With DFT (r2SCAN), we obtain for Sr2Rh3CuAs4 in P-4m2 an energy above hull of 77 meV/atom, a cohesive energy of 4.29 eV/atom, a states at Fermi level of 0.54 per eV per atom, an unenhanced Sommerfeld coefficient of 12.7 mJ/(mol K²) and a density of 7.46 g/cm³.
Calculations on Y2Al3Si2 in C2/m with DFT (r2SCAN) yield an energy above hull of 0.0 meV/atom, a cohesive energy of 4.63 eV/atom, a states at Fermi level of 0.27 per eV per atom, an unenhanced Sommerfeld coefficient of 4.55 mJ/(mol K²) and a density of 3.92 g/cm³.
With PBEsol+DMFT, we obtain for Mo2NiPt in Pmm2 (at 2 GPa) an electronic heat capacity coefficient γ of 9.456 mJ/(mol K²).
Calculations on Ba8W3Re2O24 in R-3m with DFT (r2SCAN) yield an energy above hull of 48 meV/atom, a cohesive energy of 6.03 eV/atom, a states at Fermi level of 0.29 per eV per atom, an unenhanced Sommerfeld coefficient of 25.5 mJ/(mol K²), a density of 7.34 g/cm³ and a formation energy with spin-orbit coupling of -2.685 eV/atom.